Simulation summary

Formula  Symmetry  Functional  Result
B2 IRb  -  PET-OMAD-S (machine-learned potential)  conventional cell volume 82.47 Å³; number of atoms in the cell 2
AlMn4Na5O10  C2/m  r2SCAN+U+rVV10  conventional cell volume 421.6 Å³; number of formula units Z 2
YGa2N3  Immm  r²SCAN  conventional cell volume (Z = 2) 135.8 Å³
NiSiSr  P213  r²SCAN  conventional cell volume (12 atoms) 248.5 Å³; volume per atom 20.71 Å³
Bi2Se4Sn  R-3m  vdW-DF3-opt2  conventional cell volume (hexagonal axes, 21 atoms) 595.1 Å³
HfPtY  Pnma  r²SCAN  conventional cell volume 270.8 Å³; number of formula units Z 4; volume per atom 22.57 Å³
AlB4N3Sb2  Cm  r2SCAN+D3(BJ)  conventional cell volume 299.3 Å³; number of atoms in the cell 20; volume per atom 14.97 Å³
Cu10LaNa  P6/mmm  GGA-PBEsol  conventional cell volume 175.3 Å³; number of atoms in the cell 12